Calculated properties

orthorhombic CoTaSc2 (Imm2)
functional: PBEsol+DMFT
electronic heat capacity coefficient γ: 10.072 mJ/(mol K²)

tetragonal Cu4Ti3 (I4/mmm), (001) biaxial strain, ε = +2%
functional: PBEsol+DMFT
electronic heat capacity coefficient γ: 14.994 mJ/(mol K²)

CaNiPN, (100) film, about 7 Å thick (on the ordered crystal's own axes), with Pb for the outermost Ca
functional: PBEsol+DMFT
electronic heat capacity coefficient γ: 3.792 mJ/(mol K²)

Ti3RuCoCu (I4/mmm), I4/mmm order with 80% unlike pairs
functional: PBEsol+DMFT
electronic heat capacity coefficient γ: 21.450 mJ/(mol K²)

tetragonal Fe4TaHf5 (P4/mmm)
functional: PBEsol+DMFT
electronic heat capacity coefficient γ: 15.07 mJ/(mol K²)

orthorhombic AuRhTa12Sb2 (Pmm2)
functional: PBEsol+DMFT
electronic heat capacity coefficient γ: 30.16 mJ/(mol K²)

orthorhombic Co2N (Pbcn)
functional: PBEsol+DMFT
electronic heat capacity coefficient γ: 12.300 mJ/(mol K²)

Ru3Co2Cu (P3m1)
functional: PBEsol+DMFT
electronic heat capacity coefficient γ: 50.712 mJ/(mol K²)

tetragonal IrMo (P4/mmm)
functional: PBEsol+DMFT
electronic heat capacity coefficient γ: 2.554 mJ/(mol K²)

orthorhombic Ir5Mn (Cmmm)
functional: PBEsol+DMFT
electronic heat capacity coefficient γ: 28.044 mJ/(mol K²)

Zr4NiGaN2 (P-6m2), +1.5% biaxial strain in the (0001) plane
functional: PBEsol+DMFT
electronic heat capacity coefficient γ: 17.976 mJ/(mol K²)

tetragonal Rh4TiMg3 (P4/mmm), under uniaxial strain of +2.4% in the [001] direction
functional: PBEsol+DMFT
electronic heat capacity coefficient γ: 7.808 mJ/(mol K²)

trigonal V6CO2 (P-31m)
functional: PBEsol+DMFT
electronic heat capacity coefficient γ: 25.200 mJ/(mol K²)

tetragonal Nb4N5 (I4/m), under uniaxial strain of +0.75% in the [100] direction
functional: PBEsol+DMFT
electronic heat capacity coefficient γ: 4.563 mJ/(mol K²)

Rh2Co3Ni (C2/m)
functional: PBEsol+DMFT
electronic heat capacity coefficient γ: 71.28 mJ/(mol K²)

rhombohedral VAuS2 (R-3m), pressurized to 10 GPa
functional: PBEsol+DMFT
electronic heat capacity coefficient γ: 5.372 mJ/(mol K²)

Al3NiTi2, (10-10) slab, with a thickness of about 9 Å, orientation given in the ordered crystal's own axes
functional: PBEsol+DMFT
electronic heat capacity coefficient γ: 25.176 mJ/(mol K²)

LaTiN2 (R-3m)
functional: PBEsol+DMFT
electronic heat capacity coefficient γ: 3.084 mJ/(mol K²)

MoSi2-type Ni2Ta
functional: PBEsol+DMFT
electronic heat capacity coefficient γ: 3.423 mJ/(mol K²)

tetragonal Zn2Nb3 (I4/mmm)
functional: PBEsol+DMFT
electronic heat capacity coefficient γ: 10.335 mJ/(mol K²)

VSnTeS2Se (Cm)
functional: PBEsol+DMFT
electronic heat capacity coefficient γ: 34.122 mJ/(mol K²)

Pd2CuAl (Cmmm)
functional: PBEsol+DMFT
electronic heat capacity coefficient γ: 3.052 mJ/(mol K²)

NiCu3 (R-3m)
functional: PBEsol+DMFT
electronic heat capacity coefficient γ: 7.928 mJ/(mol K²)

monoclinic CuAgS2 (P21/c)
functional: PBEsol+DMFT
electronic heat capacity coefficient γ: 3.328 mJ/(mol K²)